Calculations on iron(III) niobate (space group No. 30) with r²SCAN+U yield an incompressibility of 192 GPa.
Calculations on YFe$_{2}$Al$_{2}$C (yttrium iron aluminum carbide) (space group No. 123) with r2SCAN meta-GGA yield an incompressibility of 126 GPa.